{"compound": "La3Nb8O24", "space_group": "C2/m", "method": "r2SCAN meta-GGA", "unit cell volume (Z = 2) [Å³]": 981.4}
{"compound": "Sc2ZrSnB", "space_group": "P4/mmm", "method": "r2SCAN meta-GGA", "unit cell volume (5 atoms) [Å³]": 99.65}